- Ti2Rh (I4/mmm), (100) biaxial strain, ε = -0.5%: HSE06 lowest zone-centre optic mode frequency (negative when imaginary) 179.9 1/cm
- AlPO4 (P21), (001) biaxial strain, ε = +2.4%: PBEsol lowest zone-centre optic mode frequency (negative when imaginary) -28.47 1/cm
- InGa2AlSb4 (R3m): PBEsol lowest zone-centre optic mode frequency (negative when imaginary) 30.82 1/cm
- YMn2Si2 (I4/mmm): r2SCAN (remark: doubtful) lowest zone-centre optic mode frequency (negative when imaginary) 175.2 1/cm
- Ga2AlPAs2 (I-4m2): r2SCAN lowest zone-centre optic mode frequency (negative when imaginary) 87.25 1/cm, average lattice thermal conductivity at 300 K 45.36 W/m·K, phonon thermal conductivity κph in the plane normal to c at 300 K 50.48 W/m·K, direction-averaged lattice contribution to the thermal conductivity at 300 K with every element isotopically pure 46.61 W/m·K
- Sr2Ti2Sb2OF2 (I4/mmm), (001) biaxial strain, ε = +0.75%: PET-OMat-S (machine-learned potential) lowest zone-centre optic mode frequency (negative when imaginary) 66.00 1/cm
- K2Pt3Se4 (Fmmm): PET-OMat-S (machine-learned potential) lowest zone-centre optic mode frequency (negative when imaginary) 49.95 1/cm
- Mo2Ru2CoIrSi6 (Fmm2): PBEsol lowest zone-centre optic mode frequency (negative when imaginary) 118.3 1/cm
- GaAl4Sb5 (I-4m2): PBEsol lowest zone-centre optic mode frequency (negative when imaginary) 46.59 1/cm
- NiAs-type SnCu (P63/mmc), (0001) biaxial strain, ε∥ = +2%, ε⊥ = 0: PBEsol lowest zone-centre optic mode frequency (negative when imaginary) 103.9 1/cm
- In4AlGaP4Sb2 (P1): r2SCAN lowest zone-centre optic mode frequency (negative when imaginary) 48.54 1/cm
- Li5Pt (P4/mmm): PBEsol lowest zone-centre optic mode frequency (negative when imaginary) 99.80 1/cm